| Formula | Symmetry | Theory | Remark | Result |
|---|---|---|---|---|
| SnMnBa | P4/nmm | r²SCAN+rVV10 | - | density 5.63 g/cm³; energy above competing phases 31 meV/atom; cohesive energy 3.60 eV/atom; states at Fermi level 0.09 per eV per atom |
| Rh15Sm2 | R-3m | PBE | 4f moments left out | net magnetic moment 0.00 μB/atom |